First-principles data

Q: What does r2SCAN+rVV10 and r2SCAN give for HgGeSe (space group P3m1, No. 156) (remark: signs depend on the cell's orientation)?
A: The piezoelectric constant e15 is 0.09 C/m2, the piezoelectric constant e22 is -0.29 C/m2, the piezoelectric constant e31 is -0.26 C/m2 and the piezoelectric constant e33 is 0.50 C/m2.

Task: estimate the r2SCAN+rVV10 and r2SCAN result for Zn2Sn2SbP3 (space group C2) (remark: signs depend on the cell's orientation).
Answer: piezoelectric constant e34 0.02 C/m2 and piezoelectric constant e36 0.03 C/m2

Task: estimate the r²SCAN result for čejkaite (Na4UO2(CO3)3) (space group Cc, No. 9) (remark: signs depend on the cell's orientation).
Answer: piezoelectric constant e11 0.17 C/m2, piezoelectric constant e12 -0.15 C/m2, piezoelectric constant e13 0.02 C/m2, piezoelectric constant e15 -0.04 C/m2, piezoelectric constant e24 0.03 C/m2 and piezoelectric constant e26 -0.21 C/m2

Task: estimate the r²SCAN result for La2AgCuO2Te2 (space group P-4m2, No. 115) (remark: signs depend on the cell's orientation).
Answer: piezoelectric constant e15 0.74 C/m2 and piezoelectric constant e31 0.15 C/m2

Task: estimate the r2SCAN+U result for Bi3CoO7 (space group Ama2) (remark: signs depend on the cell's orientation).
Answer: piezoelectric constant e15 0.51 C/m2, piezoelectric constant e24 0.42 C/m2, piezoelectric constant e31 0.26 C/m2, piezoelectric constant e32 0.55 C/m2 and piezoelectric constant e33 0.31 C/m2

Q: What does r2SCAN+U and HSE06 give for LiYMo3O8 (space group P3m1, No. 156) (remark: signs depend on the cell's orientation)?
A: The piezoelectric constant e15 is -0.30 C/m2, the piezoelectric constant e22 is 0.08 C/m2, the piezoelectric constant e31 is 0.07 C/m2 and the piezoelectric constant e33 is 0.22 C/m2.

Task: estimate the PBEsol+U result for SnV3O8 (space group P1, No. 1) (remark: signs depend on the cell's orientation).
Answer: piezoelectric constant e21 -0.21 C/m2, piezoelectric constant e22 -0.12 C/m2, piezoelectric constant e23 -0.21 C/m2, piezoelectric constant e24 -0.16 C/m2, piezoelectric constant e25 -0.03 C/m2 and piezoelectric constant e26 0.31 C/m2

Task: estimate the r2SCAN+rVV10 and r2SCAN result for Mg2HgCdSe4 (space group I-42m, No. 121) (remark: signs depend on the cell's orientation).
Answer: piezoelectric constant e14 -0.26 C/m2 and piezoelectric constant e36 -0.28 C/m2